Simulation summary

In5Sb2PS3 (Pmm2)
functional: r2SCAN
unit-cell volume (11 atoms): 345.0 Å³
volume per atom: 31.37 Å³

NbZr₂ (#164)
functional: r2SCAN
unit-cell volume: 63.39 Å³
number of formula units Z: 1